DFT results

r2SCAN+rVV10 run on Y3BiSb2 (yttrium bismuth antimonide) (space group #164) finished: unscreened plasma energy of free electrons = 2.24 eV, lowest plasmon = 14.94 eV, sunlight absorbed by an opaque piece = 60 %, daylight through a 10 nm film = 33 %, width of hyperbolic range = 0.00 eV, mean interband ε2 from 800 to 2500 nm = 8.4
r2SCAN run on Nb14WAl intermetallic (space group #123) finished: unscreened plasma energy of free electrons = 5.62 eV, lowest plasmon = 21.22 eV, plasmonic quality −ε1/ε2 at 633 nm = 0.54, sunlight absorbed by an opaque piece = 31 %, daylight through a 10 nm film = 23 %, width of hyperbolic range = 0.00 eV
r2SCAN run on SrAgZnGe2 (strontium silver zinc germanide) (space group #119) finished: unscreened plasma energy of free electrons = 4.64 eV, least unscreened plasma energy over polarisations = 4.32 eV, lowest plasmon = 13.41 eV, sunlight absorbed by an opaque piece = 49 %, daylight through a 10 nm film = 31 %, width of hyperbolic range = 0.00 eV
r2SCAN run on Mg4In4Sn5 intermetallic (space group #87) finished: unscreened plasma energy of free electrons = 6.30 eV, least unscreened plasma energy over polarisations = 6.12 eV, lowest plasmon = 12.30 eV, plasmonic quality −ε1/ε2 at 633 nm = 1.6, sunlight absorbed by an opaque piece = 14 %, daylight through a 10 nm film = 13 %
r2SCAN run on Ag12Ga3Sn intermetallic (space group #123) finished: unscreened plasma energy of free electrons = 7.44 eV, least unscreened plasma energy over polarisations = 7.08 eV, plasmonic quality −ε1/ε2 at 633 nm = 3.8, sunlight absorbed by an opaque piece = 16 %, daylight through a 10 nm film = 45 %, width of hyperbolic range = 0.00 eV
r2SCAN run on Zr2MnPt intermetallic (space group #123) finished: unscreened plasma energy of free electrons = 4.06 eV, least unscreened plasma energy over polarisations = 1.90 eV, lowest plasmon = 15.19 eV, plasmonic quality −ε1/ε2 at 633 nm = 0.46, sunlight absorbed by an opaque piece = 39 %, daylight through a 10 nm film = 32 %
r2SCAN run on NbMnAl2 intermetallic (space group #123) finished: unscreened plasma energy of free electrons = 4.76 eV, least unscreened plasma energy over polarisations = 4.09 eV, lowest plasmon = 18.26 eV, plasmonic quality −ε1/ε2 at 633 nm = 0.03, sunlight absorbed by an opaque piece = 40 %, daylight through a 10 nm film = 22 %
r2SCAN run on HfPtSi2 (hafnium platinum silicide) (space group #63) finished: unscreened plasma energy of free electrons = 3.43 eV, least unscreened plasma energy over polarisations = 2.74 eV, lowest plasmon = 19.95 eV, sunlight absorbed by an opaque piece = 43 %, daylight through a 10 nm film = 23 %, width of hyperbolic range = 0.00 eV